| formula | space group | method | magnetic moment per atom [μB/atom] |
|---|---|---|---|
| KNaTi2O5 | Cm | r²SCAN | 0.00 |
| VMnRh2 | #225 | r²SCAN | 1.46 |